[r2SCAN+rVV10] tetragonal Rb4OIBr (I4mm, #107): net magnetic moment = 0.00 μB per formula unit
[DFT-r2SCAN] Hg3Pb4 (I4/mmm): net magnetic moment = 0.00 μB per formula unit
[AM05] Ti3Co5Al4 (Pmm2) (remark: another spin order may be lower): net magnetic moment = 0.74 μB per formula unit
[LAK] TiAl3-type TaPd3: net magnetic moment = 0.00 μB per formula unit
[DFT-r2SCAN] rhombohedral Fe5CoTe6 (R-3, #148) (remark: another spin order may be lower): net magnetic moment = 16.24 μB per formula unit
[r2SCAN+rVV10] tetragonal B3N3H6 (P4_32_12, #96): net magnetic moment = 0.00 μB per formula unit
[r2SCAN+D4] orthorhombic YO(NO3) (Pcca, #54): net magnetic moment = 0.00 μB per formula unit
[DFT-r2SCAN] LiCuPuSe3 (Cmcm): net magnetic moment = 0.00 μB per formula unit
[DFT-r2SCAN] rhombohedral K4CdAsP (R3m, #160): net magnetic moment = 0.00 μB per formula unit
[HSE06+D3] L12 FeNi3 (Pm-3m, #221): net magnetic moment = 6.06 μB per formula unit
[DFT (LDA)] CoNiIn2 (P4/mmm) (remark: another spin order may be lower): net magnetic moment = 0.70 μB per formula unit
[DFT-r2SCAN] orthorhombic Hf3BN2 (Cmcm, #63): net magnetic moment = 0.00 μB per formula unit
[DFT-r2SCAN] orthorhombic SrTeS3 (Pna2_1, #33): net magnetic moment = 0.00 μB per formula unit
[DFT-r2SCAN] orthorhombic Y6ScIn5 (Immm, #71): net magnetic moment = 0.00 μB per formula unit
[DFT (LDA)] cubic Mn7Ru (Im-3m, #229) (remark: another spin order may be lower): net magnetic moment = 4.58 μB per formula unit
[DFT-r2SCAN] cubic Mg3Ni2Ga (Fd-3m, #227): net magnetic moment = 0.00 μB per formula unit
[DFT-r2SCAN] Fe6Co2Rh3Ga (P2/m): net magnetic moment = 23.84 μB per formula unit
[DFT-PBE] NiAs-type TiS: net magnetic moment = 0.00 μB per formula unit
[v2-sregTM] tetragonal Mn2AgSnSe4 (I-42m, #121): net magnetic moment = 0.01 μB per formula unit
[DFT-r2SCAN] rhombohedral BiScO3 (R-3, #148): net magnetic moment = 0.00 μB per formula unit
[r2SCAN+rVV10] C1b MnNiSb: net magnetic moment = 4.05 μB per formula unit
[r2SCAN+U+rVV10] Cs3Co2Br8 (R-3m): net magnetic moment = 5.00 μB per formula unit
[DFT-r2SCAN] trigonal Pt2IrO6 (P-3m1, #164) (remark: the magnetic order is undecided): net magnetic moment = 0.37 μB per formula unit
[DFT-r2SCAN] triclinic BaLaSn2N3 (P1, #1): net magnetic moment = 0.00 μB per formula unit